CuSbS [Pmn2_1] / DFT-HSE06 / calculated band gap in the presence of spin-orbit coupling: 0.00 eV
EuScSb [I4/mmm] / r²SCAN+rVV10 / calculated band gap in the presence of spin-orbit coupling: 0.00 eV